compound & method & base-10 logarithm of the equilibrium solubility in cm⁻³ & dopant supersaturation [eV] \\
\hline
GaAs, doped with 10^16.4 cm⁻³ Ge, grown at 900 °C with anion share 0 and 10^−3.5 bar of hydrogen, annealed at 350 °C & r²SCAN & 20.35 & -1.40 \\